Compound	Symmetry	Functional	Remark	Result	experiment
orthorhombic Ba2SiO4	Pnma	r2SCAN	-	energy above hull 0.0 meV/atom; cohesive energy 6.14 eV/atom; density 5.44 g/cm³	density 5.4 g/cm³
Rb3CoRh2S6	C2/m	r2SCAN	-	energy above hull 34 meV/atom; cohesive energy 3.82 eV/atom; density 4.81 g/cm³	-
C15H10N2OS	P-1	r2SCAN+rVV10	-	energy above hull 295 meV/atom; cohesive energy 5.29 eV/atom; density 1.44 g/cm³	-
KOCN	Ima2	r2SCAN	-	energy above hull 53 meV/atom; cohesive energy 5.11 eV/atom; density 2.11 g/cm³	-
Ag2AuNpO6	C2/m	r2SCAN	-	energy above hull 31 meV/atom; cohesive energy 4.34 eV/atom; density 8.86 g/cm³; formation energy with spin-orbit coupling -1.327 eV/atom	-
Ce6ZnSi2S14	P3	r2SCAN	-	energy above hull 0.0 meV/atom; cohesive energy 5.20 eV/atom; density 4.48 g/cm³	-
Ag3PoF7	Cm	r2SCAN	-	energy above hull 0.0 meV/atom; cohesive energy 3.26 eV/atom; density 6.50 g/cm³; formation energy with spin-orbit coupling -1.640 eV/atom	-
Cs3YbBr6	P42/m	r2SCAN+rVV10	-	energy above hull 0.0 meV/atom; cohesive energy 3.40 eV/atom; density 4.69 g/cm³; formation energy with spin-orbit coupling -2.060 eV/atom	-
yavapaiite-type SrGe(PO4)2	C2/m	r2SCAN	-	energy above hull 0.0 meV/atom; cohesive energy 5.48 eV/atom; density 3.97 g/cm³	-
RbLiMgPo2	I-4m2	r2SCAN+rVV10	-	energy above hull 0.0 meV/atom; cohesive energy 2.86 eV/atom; density 5.29 g/cm³; formation energy with spin-orbit coupling -0.936 eV/atom	-
P4ON6	Pnnm	r2SCAN	-	energy above hull 0.0 meV/atom; cohesive energy 4.76 eV/atom; density 2.59 g/cm³	-
Na3In2CrO6	C2/m	r2SCAN+U	-	energy above hull 27 meV/atom; density 5.29 g/cm³	-
Ba4Hf3S10	I4/mmm	r2SCAN+rVV10	-	energy above hull 10 meV/atom; cohesive energy 5.71 eV/atom; density 5.35 g/cm³; formation energy with spin-orbit coupling -2.193 eV/atom	-
AlVO3	Pnma	r2SCAN+U	-	energy above hull 88 meV/atom; density 4.71 g/cm³	-
Bi5Os2O12	C2/m	r2SCAN	-	energy above hull 50 meV/atom; cohesive energy 4.45 eV/atom; density 9.63 g/cm³; formation energy with spin-orbit coupling -1.081 eV/atom	-
Sr2LaWO6	C2/m	r2SCAN+U	-	energy above hull 79 meV/atom; density 6.54 g/cm³	-
TiP2O6F2	P-3	r2SCAN+rVV10	-	energy above hull 0.0 meV/atom; cohesive energy 5.64 eV/atom; density 2.89 g/cm³	-
NaTlCo2Cl6	C2/c	r2SCAN+U+rVV10	-	energy above hull 88 meV/atom; density 3.43 g/cm³; formation energy with spin-orbit coupling -1.188 eV/atom	-
Rb3IrO6	P4/mnc	r2SCAN	-	energy above hull 90 meV/atom; cohesive energy 3.72 eV/atom; density 4.89 g/cm³; formation energy with spin-orbit coupling -1.086 eV/atom	-
Na3V(CO3)(PO4)	P21/m	r2SCAN+U	-	energy above hull 32 meV/atom; density 2.97 g/cm³	-
PbSnS3	Pnma	r2SCAN+rVV10	-	energy above hull 0.0 meV/atom; cohesive energy 3.76 eV/atom; density 5.96 g/cm³; formation energy with spin-orbit coupling -0.549 eV/atom	density 6.01 g/cm³ (orthorhombic, calculated from X-ray cell)
Nb2AsS10	P21212	r2SCAN+rVV10	-	energy above hull 37 meV/atom; cohesive energy 4.24 eV/atom; density 2.91 g/cm³	-
C6H12N6O9Pb	P-1	r2SCAN+rVV10	-	energy above hull 342 meV/atom; cohesive energy 4.37 eV/atom; density 2.63 g/cm³; formation energy with spin-orbit coupling -0.480 eV/atom	-
Tl2BrCl	P4/mmm	r2SCAN+rVV10	-	energy above hull 45 meV/atom; cohesive energy 2.91 eV/atom; density 6.36 g/cm³; formation energy with spin-orbit coupling -0.953 eV/atom	-
Ag2PuO4	P2/m	r2SCAN	-	energy above hull 63 meV/atom; cohesive energy 4.47 eV/atom; density 6.75 g/cm³; formation energy with spin-orbit coupling -1.603 eV/atom	-
CoGaF5	C2/c	r2SCAN+U	-	energy above hull 57 meV/atom; density 4.39 g/cm³	-
CuInO(PO4)	Pnma	r2SCAN	-	energy above hull 15 meV/atom; cohesive energy 4.85 eV/atom; density 5.07 g/cm³	-
C2H5N9O	P21/c	r2SCAN+rVV10	-	energy above hull 263 meV/atom; cohesive energy 4.36 eV/atom; density 1.79 g/cm³	-
Cs3NdSb2O6	P-3m1	r2SCAN	4f levels left out	energy above hull 0.0 meV/atom; density 5.28 g/cm³; formation energy with spin-orbit coupling -2.097 eV/atom	-
RbGeI3	Pm-3m	r2SCAN+rVV10	-	energy above hull 41 meV/atom; cohesive energy 2.70 eV/atom; density 4.47 g/cm³; formation energy with spin-orbit coupling -0.836 eV/atom	-
Rb2AuTaSe4	Fddd	r2SCAN+rVV10	-	energy above hull 3 meV/atom; cohesive energy 4.11 eV/atom; density 5.75 g/cm³; formation energy with spin-orbit coupling -1.033 eV/atom	-
Sr6N3ClF2	P-3m1	r2SCAN	-	energy above hull 3 meV/atom; cohesive energy 4.29 eV/atom; density 4.40 g/cm³	-